We ran PBEsol on rhombohedral RhCu2Al4 (R-3m) and found that its unit cell volume (hexagonal axes) is 298.0 Å³ and its number of atoms in the cell is 21.